Computed values

Compound & Symmetry & Case & experiment & Theory & Remark & Result \\
\hline
In₂AuTi & P4/mmm & - & - & PBEsol+DMFT & - & electronic heat capacity coefficient γ 6.408 mJ/(mol K²) \\
Co3Ni & C2/m & - & - & DFT (r2SCAN) & - & energy above hull 41 meV/atom; cohesive energy 4.69 eV/atom; states at Fermi level 1.04 per eV per atom; unenhanced Sommerfeld coefficient 9.76 mJ/(mol K²); density 9.15 g/cm³ \\
SnPdBiO₆ & P3̄1c & - & - & DFT (r2SCAN) & - & energy above hull 106 meV/atom; cohesive energy 4.04 eV/atom; states at Fermi level 0.39 per eV per atom; unenhanced Sommerfeld coefficient 8.19 mJ/(mol K²); density 7.74 g/cm³; formation energy with spin-orbit coupling -1.018 eV/atom \\
Y2CrTcSi2C & Cm & - & - & DFT (r2SCAN) & - & energy above hull 12 meV/atom; cohesive energy 5.66 eV/atom; states at Fermi level 0.51 per eV per atom; unenhanced Sommerfeld coefficient 8.40 mJ/(mol K²); density 5.62 g/cm³ \\
Ni₃ZrSc₂ & Cmmm & - & - & DFT (r2SCAN) & - & energy above hull 37 meV/atom; cohesive energy 5.04 eV/atom; states at Fermi level 0.75 per eV per atom; unenhanced Sommerfeld coefficient 10.62 mJ/(mol K²); density 6.21 g/cm³ \\
Tm₂TeO₆ & P4₂/mnm & - & - & r²SCAN, harmonic & - & ratio of the lowest phonon gap's upper edge to its lower (1 if there is no gap) by r2SCAN 1.05; zero-point energy by r2SCAN 67.0 meV per atom; vibrational entropy at 298 K by r2SCAN 180.9 J/(mol K) \\
tribarium diarsenate (Ba3(AsO4)2) & R3̄m & - & standard entropy 309.6 J/(mol K) (298.15 K) & DFT (r2SCAN) & - & vibrational entropy (50 K) 40 J/(mol K); vibrational entropy (100 K) 116 J/(mol K); vibrational entropy (200 K) 240 J/(mol K); vibrational entropy (298 K) 335 J/(mol K); vibrational entropy (600 K) 530 J/(mol K); vibrational entropy (1000 K) 688 J/(mol K) \\
silver hexafluorogermanate (Ag2GeF6) & P2₁/c & - & - & DFT (r2SCAN) & - & isochoric heat capacity (50 K) 65.7 J/(mol K); isochoric heat capacity (100 K) 109.8 J/(mol K); isochoric heat capacity (200 K) 163.8 J/(mol K); isochoric heat capacity (298 K) 189.9 J/(mol K); isochoric heat capacity (600 K) 214.2 J/(mol K); isochoric heat capacity (1000 K) 220.5 J/(mol K) \\
Pt4Ni & I4/m & (110) surface, 12.9 Å film & - & PBEsol+DMFT & - & electronic heat capacity coefficient γ 35.840 mJ/(mol K²) \\
AgTaWO6 & R3 & - & - & DFT (r2SCAN) & - & isochoric heat capacity (50 K) 38.7 J/(mol K); isochoric heat capacity (100 K) 86.4 J/(mol K); isochoric heat capacity (200 K) 145.8 J/(mol K); isochoric heat capacity (298 K) 175.5 J/(mol K); isochoric heat capacity (600 K) 207.9 J/(mol K); isochoric heat capacity (1000 K) 217.8 J/(mol K) \\
Al₄AsSb₃ & P3m1 & - & - & DFT (PBEsol) & - & lowest optical phonon at the zone centre (negative if imaginary) 39.57 cm⁻¹; mean linear thermal expansion coefficient at 300 K 3.390 10⁻⁶/K; thermal expansion coefficient across the c axis at 300 K 3.593 10⁻⁶/K; thermal expansion coefficient along the c axis at 300 K 2.983 10⁻⁶/K; mean Grüneisen parameter at 300 K 0.424; heat capacity at constant pressure at 300 K 181.52 J/(mol K) \\
Y2FePt3Si4 & P-4m2 & - & - & DFT (r2SCAN) & - & energy above hull 0.0 meV/atom; cohesive energy 5.89 eV/atom; states at Fermi level 0.40 per eV per atom; unenhanced Sommerfeld coefficient 9.5 mJ/(mol K²); density 9.22 g/cm³; formation energy with spin-orbit coupling -1.025 eV/atom \\
CoNiInSb & Pmma & -3% biaxial strain in the (100) plane & - & PBEsol+DMFT & - & electronic heat capacity coefficient γ 9.036 mJ/(mol K²) \\
MgBi₂Ra₃O₉ & P3̄m1 & - & - & DFT (r2SCAN) & - & energy above hull 0.0 meV/atom; cohesive energy 4.52 eV/atom; states at Fermi level 0.04 per eV per atom; unenhanced Sommerfeld coefficient 1.3 mJ/(mol K²); density 9.09 g/cm³; formation energy with spin-orbit coupling -2.045 eV/atom \\
Mn₂B₂Si & Cmmm & biaxial ε∥ = -1.6%, (001) plane & - & PBEsol+DMFT & - & electronic heat capacity coefficient γ 11.290 mJ/(mol K²) \\
NiSb2 with Pt on 2 of 8 Ni sites & - & - & - & DFT (r2SCAN) & - & volume change on forming from the elements -12.53 %; heat of formation -0.2696 eV/atom; energy above competing phases 0.0092 eV/atom \\
InPdRhCa & F4̄3m & - & - & DFT (r2SCAN) & - & energy above hull 70 meV/atom; cohesive energy 4.09 eV/atom; states at Fermi level 0.55 per eV per atom; unenhanced Sommerfeld coefficient 5.16 mJ/(mol K²); density 8.30 g/cm³ \\
a-Zr–Ti–Si (62 at.% Zr, 12 at.% Ti and 26 at.% Si) & - & - & - & DFT (r2SCAN) & a learned potential made the glass & vibrational entropy at 300 K 3.86 k_B per atom; zero-point energy 34.4 meV/atom \\
ZnLaPO & R3̄m & - & - & DFT (r2SCAN) & - & isochoric heat capacity (50 K) 21.6 J/(mol K); isochoric heat capacity (100 K) 50.8 J/(mol K); isochoric heat capacity (200 K) 79.6 J/(mol K); isochoric heat capacity (298 K) 89.2 J/(mol K); isochoric heat capacity (600 K) 96.8 J/(mol K); isochoric heat capacity (1000 K) 98.8 J/(mol K) \\
VBiSrO₅ & P1̄ & - & - & DFT (r2SCAN) & - & vibrational entropy (50 K) 20.8 J/(mol K); vibrational entropy (100 K) 61.6 J/(mol K); vibrational entropy (200 K) 135.2 J/(mol K); vibrational entropy (298 K) 192.8 J/(mol K); vibrational entropy (600 K) 312.8 J/(mol K); vibrational entropy (1000 K) 409.6 J/(mol K) \\
Ba₅O₁₃P₃ & P6₃/m & - & - & DFT (r2SCAN) & - & vibrational entropy (50 K) 65 J/(mol K); vibrational entropy (100 K) 183 J/(mol K); vibrational entropy (200 K) 372 J/(mol K); vibrational entropy (298 K) 512 J/(mol K); vibrational entropy (600 K) 813 J/(mol K); vibrational entropy (1000 K) 1063 J/(mol K) \\
Ti₂TeS₂ & P2₁/m & - & - & DFT (r2SCAN) & - & energy above hull 82 meV/atom; cohesive energy 4.84 eV/atom; states at Fermi level 0.08 per eV per atom; unenhanced Sommerfeld coefficient 0.95 mJ/(mol K²); density 4.70 g/cm³; formation energy with spin-orbit coupling -1.328 eV/atom \\
Ba3Sr2Mg2Au4 & P-3m1 & - & - & r²SCAN+rVV10 & - & energy above hull 89 meV/atom; cohesive energy 3.20 eV/atom; states at Fermi level 0.59 per eV per atom; unenhanced Sommerfeld coefficient 15.4 mJ/(mol K²); density 6.24 g/cm³; formation energy with spin-orbit coupling -0.529 eV/atom \\
AuNiBa₂ & Amm2 & - & - & DFT (r2SCAN) & - & energy above hull 113 meV/atom; cohesive energy 3.35 eV/atom; states at Fermi level 0.68 per eV per atom; unenhanced Sommerfeld coefficient 6.40 mJ/(mol K²); density 6.96 g/cm³; formation energy with spin-orbit coupling -0.315 eV/atom \\